Q: What does DFT (r2SCAN) give for Fe2Rh9Pd (P4/mmm)?
A: The (ρλ)_max (worst transport axis) is 13.9 ×10⁻¹⁶ Ω m².

Task: estimate the DFT (r2SCAN) result for InZn3Ca (Cmme).
Answer: (ρλ)_max (worst transport axis) 12.8 ×10⁻¹⁶ Ω m²

Task: estimate the DFT (r2SCAN) result for indium monoselenide (I4/mmm).
Answer: (ρλ)_max (worst transport axis) 498 ×10⁻¹⁶ Ω m²

Task: estimate the DFT (r2SCAN) result for Zr5GeSb3 (P6_3/mcm).
Answer: (ρλ)_max (worst transport axis) 32.2 ×10⁻¹⁶ Ω m²

Task: estimate the DFT (r2SCAN) result for BiHf2Sb (P4mm).
Answer: (ρλ)_max (worst transport axis) 18.3 ×10⁻¹⁶ Ω m²

Task: estimate the DFT (r2SCAN) result for AgPdLa (P-62m).
Answer: (ρλ)_max (worst transport axis) 20.0 ×10⁻¹⁶ Ω m²

Task: estimate the DFT (r2SCAN) result for Sr2RhPt3Ga4 (P-4m2).
Answer: (ρλ)_max (worst transport axis) 31.0 ×10⁻¹⁶ Ω m²

Task: estimate the DFT (r2SCAN) result for Ru2MgCa2 (Immm).
Answer: (ρλ)_max (worst transport axis) 56.6 ×10⁻¹⁶ Ω m²

Q: What does DFT (r2SCAN) give for Co8LaP5 (Pmmn)?
A: The (ρλ)_max (worst transport axis) is 431 ×10⁻¹⁶ Ω m².

Q: What does DFT (r2SCAN) give for Pt7Pd2La3 (R-3m)?
A: The (ρλ)_max (worst transport axis) is 28.9 ×10⁻¹⁶ Ω m².

Task: estimate the DFT (r2SCAN) result for Sc3AsS (Pnma).
Answer: (ρλ)_max (worst transport axis) 65.1 ×10⁻¹⁶ Ω m²

Q: What does DFT (r2SCAN) give for In3Ni12W (P4/mmm)?
A: The (ρλ)_max (worst transport axis) is 75.3 ×10⁻¹⁶ Ω m² and the spin polarization of the current is 21 %.

Task: estimate the DFT (r2SCAN) result for Cu2Pd7La3 (R-3m).
Answer: (ρλ)_max (worst transport axis) 28.5 ×10⁻¹⁶ Ω m²

Q: What does DFT (r2SCAN) give for Au4MgSr2Si3 (P-4m2)?
A: The (ρλ)_max (worst transport axis) is 16.4 ×10⁻¹⁶ Ω m².

Q: What does DFT (r2SCAN) give for In3Zr7N2 (Cmmm)?
A: The (ρλ)_max (worst transport axis) is 38.6 ×10⁻¹⁶ Ω m².

Task: estimate the DFT (r2SCAN) result for Pt2LaGeSb (P2_1/m).
Answer: (ρλ)_max (worst transport axis) 33.4 ×10⁻¹⁶ Ω m²

Task: estimate the DFT (r2SCAN) result for SnTi4MgC2 (P-6m2).
Answer: (ρλ)_max (worst transport axis) 89.8 ×10⁻¹⁶ Ω m²

Q: What does r2SCAN+rVV10 give for Pa3LiRb4S8 (R-3m)?
A: The (ρλ)_max (worst transport axis) is 241 ×10⁻¹⁶ Ω m² and the spin polarization of the current is 100 %.

Task: estimate the DFT (r2SCAN) result for Ti3ZrSe6 (R-3).
Answer: (ρλ)_max (worst transport axis) 71.0 ×10⁻¹⁶ Ω m²

Task: estimate the DFT (r2SCAN) result for RuCaSr2O6 (P2_1/c).
Answer: (ρλ)_max (worst transport axis) 88.0 ×10⁻¹⁶ Ω m² and spin polarization of the current 100 %

Q: What does DFT (r2SCAN) give for Zn2Ca (P6/mmm)?
A: The (ρλ)_max (worst transport axis) is 10.6 ×10⁻¹⁶ Ω m².

Task: estimate the DFT (r2SCAN) result for ZnAuBa2Ge2 (P-6m2).
Answer: (ρλ)_max (worst transport axis) 354 ×10⁻¹⁶ Ω m²

Q: What does DFT (r2SCAN) give for Ba2RhIrN2 (Pmmm)?
A: The (ρλ)_max (worst transport axis) is 133 ×10⁻¹⁶ Ω m².

Q: What does DFT (r2SCAN) give for Fe4TiP2 (P4_2/mnm)?
A: The (ρλ)_max (worst transport axis) is 16.5 ×10⁻¹⁶ Ω m² and the spin polarization of the current is 32 %.

Task: estimate the DFT (r2SCAN) result for GaZr2 (P6_3/mmc).
Answer: (ρλ)_max (worst transport axis) 16.6 ×10⁻¹⁶ Ω m²

Q: What does DFT (r2SCAN) give for Fe4B3 (Pnma)?
A: The (ρλ)_max (worst transport axis) is 36.1 ×10⁻¹⁶ Ω m² and the spin polarization of the current is 16 %.

Q: What does DFT (r2SCAN) give for Pt4Sr2LiGe3 (P-4m2)?
A: The (ρλ)_max (worst transport axis) is 27.4 ×10⁻¹⁶ Ω m².

Q: What does DFT (r2SCAN) give for Pd4YSi (Cmmm)?
A: The (ρλ)_max (worst transport axis) is 20.9 ×10⁻¹⁶ Ω m².

Q: What does DFT (r2SCAN) give for GaMg2La3 (P-3m1)?
A: The (ρλ)_max (worst transport axis) is 19.5 ×10⁻¹⁶ Ω m².

Q: What does r2SCAN+rVV10 give for Pt3SrBa7 (Cm)?
A: The (ρλ)_max (worst transport axis) is 64.3 ×10⁻¹⁶ Ω m².

Q: What does DFT (r2SCAN) give for Sn4Cu9La (I4/mcm)?
A: The (ρλ)_max (worst transport axis) is 36.2 ×10⁻¹⁶ Ω m².

Task: estimate the DFT (r2SCAN) result for Co2SiP (P21/c).
Answer: (ρλ)_max (worst transport axis) 52.9 ×10⁻¹⁶ Ω m²